{"formula": "NiAu4S3", "sg": "C2/m", "xc": "r²SCAN+rVV10", "total spin moment [μB per formula unit]": 0.00}
{"formula": "tin disulfide (SnS2)", "sg": "Pnma, #62", "xc": "r²SCAN+rVV10", "total spin moment [μB per formula unit]": 0.00}
{"formula": "LiVO2(OH)2", "sg": "P21", "xc": "r2SCAN", "total spin moment [μB per formula unit]": 0.00}
{"formula": "CaAg8Zn15Al8O32", "sg": "I-4, #82", "xc": "r²SCANh", "total spin moment [μB per formula unit]": 0.00}
{"formula": "CdI2-type manganese(II) iodide", "xc": "rev-vdW-DF2", "remark": "in its own antiferromagnetic order", "total spin moment [μB per formula unit]": 0.00}
{"formula": "Ni12SiAs3", "sg": "P4/mmm, #123", "xc": "r2SCAN", "total spin moment [μB per formula unit]": 0.90}
{"formula": "BaCoInO4", "sg": "P21/m, #11", "xc": "r²SCAN+U", "total spin moment [μB per formula unit]": 0.00}
{"formula": "Ca2Mn3O8", "sg": "C2/m, #12", "xc": "r²SCAN+U", "remark": "the magnetic order is undecided", "total spin moment [μB per formula unit]": 9.00}
{"formula": "VRu", "sg": "P2/m", "xc": "r2SCAN", "total spin moment [μB per formula unit]": 0.00}
{"formula": "CsCuVN2", "sg": "P-4m2, #115", "xc": "HSE06", "remark": "doubtful; another spin order may be lower", "total spin moment [μB per formula unit]": 1.00}
{"formula": "Ce3TiSb5", "sg": "P63/mcm, #193", "xc": "r2SCAN", "remark": "the magnetic order is undecided", "total spin moment [μB per formula unit]": 3.03}
{"formula": "Sr2Co3O8", "sg": "P-1, #2", "xc": "r²SCAN+U", "total spin moment [μB per formula unit]": 1.00}
{"formula": "HfIr", "sg": "P31m, #157", "xc": "r2SCAN", "total spin moment [μB per formula unit]": 0.00}
{"formula": "BaZnSiS4", "sg": "Ama2", "xc": "r²SCAN+rVV10", "total spin moment [μB per formula unit]": 0.00}
{"formula": "Li2YbPb", "sg": "Fm-3m", "xc": "r2SCAN", "total spin moment [μB per formula unit]": 0.00}
{"formula": "Pd2AgBi", "sg": "Fm-3m", "xc": "r2SCAN", "total spin moment [μB per formula unit]": 0.00}
{"formula": "La2(CN2)3", "sg": "C2/m, #12", "xc": "r2SCAN", "total spin moment [μB per formula unit]": 0.00}
{"formula": "Cd3Be2O5", "sg": "P-421m", "xc": "r2SCAN", "total spin moment [μB per formula unit]": 0.00}
{"formula": "mercury(II) metavanadate (HgV2O6)", "sg": "C2/m, #12", "xc": "r2SCAN", "total spin moment [μB per formula unit]": 0.00}
{"formula": "Co2(TeO3)F2", "sg": "Pnma, #62", "xc": "r²SCAN+U", "total spin moment [μB per formula unit]": 0.00}
{"formula": "Rb2Ni2Nb4O13", "sg": "C2/m, #12", "xc": "PBE+U", "remark": "another spin order may be lower", "total spin moment [μB per formula unit]": 4.01}
{"formula": "HfMnB4", "sg": "Pbam, #55", "xc": "r2SCAN", "total spin moment [μB per formula unit]": 0.00}
{"formula": "MnNi2", "sg": "I41/amd, #141", "xc": "HSE06", "total spin moment [μB per formula unit]": 5.06}
{"formula": "YSn", "sg": "Pnma, #62", "xc": "r2SCAN", "total spin moment [μB per formula unit]": 0.00}
{"formula": "Hf3SnC", "sg": "Cmcm", "xc": "PBEsol", "total spin moment [μB per formula unit]": 0.00}
{"formula": "TiTa2NbCo8", "sg": "R3m", "xc": "RPBE", "remark": "another spin order may be lower", "total spin moment [μB per formula unit]": 1.35}
{"formula": "Mg14ZnVO16", "sg": "P4/mmm, #123", "xc": "r²SCAN+U", "total spin moment [μB per formula unit]": 0.00}
{"formula": "SrPdPb", "sg": "Pnma, #62", "xc": "r2SCAN", "total spin moment [μB per formula unit]": 0.00}
{"formula": "Ba3Mg2Sc2As2O5", "sg": "I4/mmm, #139", "xc": "r2SCAN", "total spin moment [μB per formula unit]": 0.00}
{"formula": "BiMn2O5", "sg": "Pbam, #55", "xc": "PBE0", "remark": "in its own antiferromagnetic order", "total spin moment [μB per formula unit]": 0.00}
{"formula": "ScZrCoZn", "sg": "P4mm", "xc": "WC", "remark": "other calculations of this phase find no net moment", "total spin moment [μB per formula unit]": 0.63}
{"formula": "aluminum vanadate (AlVO4)", "sg": "Cmm2, #35", "xc": "r²SCAN+rVV10", "total spin moment [μB per formula unit]": 0.00}